According to r2SCAN meta-GGA, Mg2Ir5PtB2 [P4/mbm] has a volume of the conventional unit cell (20 atoms) of 267.8 Å³ and a volume per atom of 13.39 Å³. According to DFT (PBE), Hf2FeIr5B2 [P4/mbm] has a volume of the conventional unit cell (20 atoms) of 274.0 Å³. At the r2SCAN meta-GGA level, Sc2ZnGa [Cmcm] shows a volume of the conventional unit cell (Z = 4) of 299.0 Å³ and a volume per atom of 18.69 Å³. According to r2SCAN meta-GGA, lithium fluoride (LiF) has a volume of the conventional unit cell (Z = 4) of 62.82 Å³. At the DFT (PBE) level, TaOs6Ir3 [P21/m] shows a volume of the conventional unit cell of 292.2 Å³ and a number of atoms in the cell of 20. According to r2SCAN meta-GGA, Th3C2As [P63/mmc] has a volume of the conventional unit cell of 264.7 Å³ and a number of atoms in the cell of 12. According to r2SCAN meta-GGA, Mg2Ag2In [C2/c] has a volume of the conventional unit cell of 385.2 Å³, a number of formula units Z of 4 and a volume per atom of 19.26 Å³. According to r2SCAN meta-GGA, marcasite-type ruthenium diantimonide has a volume of the conventional unit cell of 128.9 Å³ and a number of atoms in the cell of 6.